{"compound": "a-Si–O (33.3 at.% Si and 66.7 at.% O)", "system": "W-on-Si substitution", "method": "DFT-HSE06", "remark": "this method missed its lab check; a learned potential made the glass; HSE06 spreads holes too much in silica", "standard deviation over sites of the vertical level above valence band (charge +2 to +1) [eV]": 0.48, "standard deviation over sites of the vertical level above valence band (charge +1 to +2) [eV]": 0.56, "standard deviation over sites of the vertical level above valence band (charge +1 to 0) [eV]": 0.44, "standard deviation over sites of the vertical level above valence band (charge 0 to +1) [eV]": 0.28, "standard deviation over sites of the vertical level above valence band (charge -1 to 0) [eV]": 0.62}
{"compound": "amorphous silicon-nitrogen (42.9 at.% Si and 57.1 at.% N)", "system": "interstitial Cu atom", "method": "DFT-HSE06", "remark": "this method missed its lab check in oxides; a learned potential made the glass; only 2 of 6 sites gave a value", "standard deviation over sites of the vertical level above valence band (charge +2 to +1) [eV]": 0.27, "standard deviation over sites of the vertical level above valence band (charge +1 to +2) [eV]": 0.25}